First-principles data

Mg2ZrCr (space group P4/nmm, #129) by r2SCAN meta-GGA -> formation energy 0.01 eV/atom
Mn2InC (space group P63/mmc, #194) by r2SCAN meta-GGA -> plasma energy 2.67 eV, root-mean-square Fermi velocity 3.62 ×10⁵ m/s, ρ0 × λ 28.6 ×10⁻¹⁶ Ω m², minimum unscreened plasma frequency 2.06 eV, maximum plasma energy ħω_p 2.93 eV, electrical resistivity times electron mean free path (ρ·λ) for transport along the best axis 23.9 ×10⁻¹⁶ Ω m²